tetragonal NbAs(001)/hexagonal SrIn2P2(0001) junction by r²SCAN+rVV10 → shortest interatomic distance across the interface 2.88 Å
cubic TiC(100)/cubic YN(100) junction by r²SCAN+rVV10 → shortest interatomic distance across the interface 2.72 Å, interface dipole Δ 1.17 eV
rhombohedral NiS(02-21)/half-Heusler LiAlGe(110) junction by r²SCAN+rVV10 → shortest interatomic distance across the interface 2.28 Å, interface dipole Δ 1.52 eV
C15 NdMg2(100)/cubic AlP(100) junction by r²SCAN+rVV10 → shortest interatomic distance across the interface 2.53 Å, interface dipole Δ -2.23 eV